First-principles data

HSE06 + SOC run on ordered In0.75Ga0.25N [No. 8], conduction electrons finished: Seebeck coefficient at 600 K (doping 1e+18 per cm³) = -295 μV/K, Seebeck coefficient at 600 K (doping 1e+19 per cm³) = -126 μV/K
HSE06 + SOC run on ordered Ga0.75Al0.25N [No. 6], p-type carriers finished: Seebeck coefficient at 600 K (doping 1e+18 per cm³) = 710 μV/K, Seebeck coefficient at 600 K (doping 1e+19 per cm³) = 513 μV/K, Seebeck coefficient at 600 K (doping 1e+20 per cm³) = 319 μV/K, Seebeck coefficient at 600 K (doping 1e+21 per cm³) = 148 μV/K